When VPt2TeSe5 in No. 8 is calculated with WC, the cell volume is 382.1 Å³, the number of atoms in the cell is 18 and the volume per atom is 21.23 Å³. When Ni3Co3Cr2 in No. 69 is calculated with MEAM (force field), the conventional cell volume is 355.9 Å³, the number of formula units Z is 4 and the volume per atom is 11.12 Å³. When Sc4AsSe3 in No. 139 is calculated with AM05, the unit-cell volume is 317.0 Å³ and the number of formula units Z is 2. When In2CaTe4 in No. 97 is calculated with DFT-r2SCAN, the unit cell volume (Z = 2) is 485.3 Å³ and the volume per atom is 34.67 Å³. When Zr2Hf2Si3Ge in No. 6 is calculated with DFT-PBEsol, the unit-cell volume is 137.6 Å³ and the number of formula units Z is 1. When ordered Sn0.5Ge0.5C3 in No. 111 is calculated with DFT-r2SCAN, the unit cell volume (8 atoms) is 75.74 Å³. We ran PET-MAD-S 1.6 (machine-learned potential) on HfWMo2N4 in P2/m and found that its volume of the conventional unit cell (8 atoms) is 83.60 Å³ and its volume per atom is 10.45 Å³. When PtKRbCl6 in No. 216 is calculated with DFT-PBE, the cell volume V is 1038 Å³ and the number of atoms in the cell is 36.